{"formula": "KAgMgS2 (potassium silver magnesium sulfide)", "sg": "P2/c", "xc": "r2SCAN+rVV10", "3p orbital population per K atom (occupied states)": 6.0, "potassium 3p band centre (filled states only, valence band top at zero) [eV]": -13.66, "4d orbital population per Ag atom (occupied states)": 9.7, "silver 4d band centre (filled states only, valence band top at zero) [eV]": -3.66, "3p orbital population per S atom (occupied states)": 5.2, "sulfur 3p band centre (filled states only, valence band top at zero) [eV]": -2.06}
{"formula": "C16H16CdN6O8", "sg": "P-1", "xc": "r2SCAN+rVV10", "m*_DOS,h [m0]": 9.8, "300 K effective density of valence-band states NV [cm^-3]": 7.7e+20, "ΔE(VB1–VB2) [eV]": 0.03}
{"formula": "Ba3AlO4F", "sg": "I4/mcm", "xc": "SevenNet-0+D3(BJ) (machine-learned potential)", "compression modulus [GPa]": 82}
{"formula": "La8As3Se5", "sg": "R-3m", "xc": "r2SCAN+rVV10", "σ_abs/V for a small spherical nanoparticle in water at λ = 400–700 nm [μm²/μm³]": 10, "σ_abs/V for a small spherical nanoparticle in water at λ = 700–1350 nm [μm²/μm³]": 27}
{"formula": "Rb2TaSBr5", "sg": "I4mm", "xc": "r2SCAN+rVV10 shifted to the HSE06 gap", "RI (long-wavelength limit)": 2.03, "ion-clamped dielectric constant": 4.11, "589 nm refractive index": 2.13, "zero-frequency electronic birefringence Δn(0)": 0.082, "birefringence (λ = 589 nm)": 0.095, "direct absorption edge (α = 1 μm⁻¹) [eV]": 3.22}
{"formula": "SrMgO2", "sg": "Pnma", "case": "holes", "xc": "HSE06 + SOC", "Seebeck coefficient at 300 K and a carrier concentration of 1e+18 cm⁻³ [μV K⁻¹]": 724, "Seebeck coefficient at 300 K and a carrier concentration of 1e+19 cm⁻³ [μV K⁻¹]": 526, "Seebeck coefficient at 300 K and a carrier concentration of 1e+20 cm⁻³ [μV K⁻¹]": 329, "Seebeck coefficient at 300 K and a carrier concentration of 1e+21 cm⁻³ [μV K⁻¹]": 140}
{"formula": "AgTiF6 (silver titanium fluoride)", "sg": "P-1", "xc": "r2SCAN and HSE06", "ion-clamped dielectric constant": 2.73, "phonon contribution to the static permittivity": 6.45, "refractive index (RI)": 1.65, "birefringence": 0.172, "sub-bandgap reflectance": 0.060, "αel [Å³ per formula unit]": 9.66}
{"formula": "Y2PPo", "sg": "I41/amd", "case": "spin-orbit: if heavy", "xc": "the Boltzmann equation for a metal (on r2SCAN's electron-phonon coupling, with PBEsol's spin-orbit correction)", "electron-phonon resistivity ρe-ph at T = 300 K [μΩ·cm]": 47.03, "minimum over directions of the phonon-limited resistivity ρ at 300 K (r2SCAN, with SOC correction if any) [μΩ·cm]": 41.65, "maximum-to-minimum directional resistivity ratio from r2SCAN with any spin-orbit coupling correction": 1.52, "electron λ_mfp (300 K, r2SCAN, any SOC correction applied) [nm]": 5.0, "electron transport relaxation time τtr at 300 K (Drude model, r2SCAN, incl. any SOC correction) [fs]": 7.3, "300 K resistivity of 8-nm-wide square nanowires from r2SCAN, corrected for spin-orbit interaction where applicable [μΩ·cm]": 56.3}
{"formula": "La10Si3Sb3", "sg": "P-62m", "xc": "r²SCAN", "Curie temperature TC [K]": 291, "T_MFA [K]": 554, "Weiss constant θ [K]": 503, "spin-wave bandwidth [meV]": 988}
{"formula": "P-copper tungsten sulfide", "xc": "r2SCAN+rVV10", "mean Cu on-site force constant [N/m]": 102, "mean W on-site force constant [N/m]": 526, "mean S on-site force constant [N/m]": 177}
{"formula": "Sb2Te3(0001) deposited on cubic C(111)", "xc": "r2SCAN+rVV10", "minimum atom–atom distance between film and substrate [angstrom]": 2.47}
{"formula": "Nb-Pd compound Nb3Pd", "sg": "Pm-3n", "xc": "HSE", "atomic volume [Å3/atom]": 17.1}
{"formula": "Sr2Pt4Ge3As", "sg": "P-4m2", "xc": "r²SCAN", "electronic DOS at the Fermi energy [per eV per atom]": 0.42}
{"formula": "actinium oxybromide", "sg": "P4/nmm", "case": "valence-band holes", "xc": "r2SCAN + SOC", "Seebeck coefficient at 900 K and a carrier concentration of 1e+18 cm⁻³ [μV K⁻¹]": 765, "Seebeck coefficient at 900 K and a carrier concentration of 1e+19 cm⁻³ [μV K⁻¹]": 567, "Seebeck coefficient at 900 K and a carrier concentration of 1e+20 cm⁻³ [μV K⁻¹]": 373, "Seebeck coefficient at 900 K and a carrier concentration of 1e+21 cm⁻³ [μV K⁻¹]": 199}
{"formula": "Sr(H2PO2)2", "sg": "C2/c", "case": "(110) surface, ending in H over half a plane of O and P", "xc": "r2SCAN+rVV10", "directionally averaged tensile surface stress [N/m]": 0.2}
{"formula": "Ba-Zn-Al compound Ba3Zn3Al", "sg": "Cmcm", "xc": "r²SCAN", "compression modulus [GPa]": 24}
{"formula": "NaLi2TaO4", "sg": "I-42m", "xc": "r²SCAN", "convex hull distance ΔE_hull [meV atom⁻¹]": 69, "cohesive energy per atom [eV per atom]": 5.52, "mass density [g cm⁻³]": 4.92, "formation enthalpy with spin-orbit coupling [eV per atom]": -2.578}
{"formula": "C5H4INO", "sg": "Pna21", "xc": "r2SCAN+rVV10 shifted to the HSE06 gap", "refractive index for 589 nm light polarised parallel to the a-axis": 1.94, "n (E ∥ b, λ = 589 nm)": 2.06, "refractive index along the c axis at 589 nm": 1.78}
{"formula": "AgCd2GaS4 (silver cadmium gallium sulfide)", "sg": "I-42m", "case": "point defect V_Ag, Δμ at the growth limit of lowest defect ΔHf", "xc": "r2SCAN with HSE06 band edges", "remark": "further charges may be stable", "formation energy (EF = Eg/2) [eV]": 0.45}
{"formula": "Ca2Zn4AlGa3", "sg": "C222", "xc": "GGA-PBEsol", "average bond length from Ga to its 8 closest atoms [angstrom]": 2.722}
{"formula": "Ba2ScZrO6", "sg": "Fm-3m", "xc": "HISS", "computed electronic band gap [eV]": 0.00}
{"formula": "Fe-Pd-Cu-Pt compound Fe2Pd4CuPt", "sg": "Cmmm", "xc": "EAM (force field)", "minimum optical phonon frequency ω_min at the Γ point (imaginary modes negative) [cm⁻¹]": 59.57}
{"formula": "PbSe(100) deposited on FeGa3(001)", "xc": "r2SCAN+rVV10", "ideal work of separation [J/m2]": 1.02, "minimum atom–atom distance between film and substrate [angstrom]": 2.46, "dipole-induced potential shift at the interface [eV]": 0.02}
{"formula": "Y6PtSe5", "sg": "C2/m", "xc": "r²SCAN", "rigidity modulus [GPa]": 44.5, "elastic modulus [GPa]": 109, "Poisson's ratio ν": 0.23, "mass density [g cm⁻³]": 6.34, "bulk modulus B [GPa]": 66.5, "universal elastic anisotropy index": 0.59}
{"formula": "CrAsSe", "sg": "P213", "case": "neutral point defect H_i, supercell size: 24 atoms", "xc": "r2SCAN+rVV10", "remark": "doubtful: the result may have an error that comes from the set-up or the analysis", "largest on-site spin moment [Bohr magnetons]": 3.053}
{"formula": "CsNpF8 (cesium neptunium fluoride)", "sg": "P4/nmm", "xc": "r²SCAN", "convex hull distance ΔE_hull [meV atom⁻¹]": 0.0, "cohesive energy per atom [eV per atom]": 4.16, "mass density [g cm⁻³]": 5.07, "formation enthalpy with spin-orbit coupling [eV per atom]": -2.994}
{"formula": "TlPuGeO5", "sg": "P-1", "xc": "r²SCAN", "300 K effective density of valence-band states NV [cm^-3]": 6e+20, "splitting between the top valence band and the next same-spin band [eV]": 0.03, "separation of the valence-band edges of the two spin channels [eV]": 0.18}
{"formula": "Sr-Pd-Ag-Zn compound SrPdAgZn", "sg": "R3m", "xc": "r²SCAN", "bare Drude plasma energy [eV]": 5.48, "unscreened plasma energy (minimum over polarisation directions) [eV]": 3.62, "lowest plasmon excitation energy [eV]": 6.82, "plasmonic figure of merit −ε′/ε″ at 633 nm": 1.8, "absorptance averaged over the solar spectrum in the opaque limit [%]": 30}
{"formula": "RbBa4Sb3O", "sg": "I4/mcm", "xc": "HSE", "computed smallest direct band-gap energy Eg,dir [eV]": 1.66}
{"formula": "Y-Mg-Cu compound Y2Mg2Cu", "sg": "Ibam", "xc": "r²SCAN", "C44 [GPa]": 19.6, "C55 [GPa]": 9.8, "C66 [GPa]": 16.1}
{"formula": "Rb2Ga2O(PO4)2", "sg": "P-1", "xc": "r²SCAN", "rubidium electric field gradient (Vzz) [×10²¹ V/m²]": 3.96, "asymmetry parameter η of the Rb EFG tensor": 0.61, "magnitude of e²qQ/h at the Rb site [MHz]": 12.8, "highest-frequency Rb NQR line [MHz]": 6.78, "gallium electric field gradient (Vzz) [×10²¹ V/m²]": -5.82, "asymmetry parameter η of the Ga EFG tensor": 0.29}
{"formula": "Li2SrTiSe4 (lithium strontium titanium selenide)", "sg": "I-42m", "xc": "HSE", "computed smallest direct band-gap energy Eg,dir [eV]": 2.32}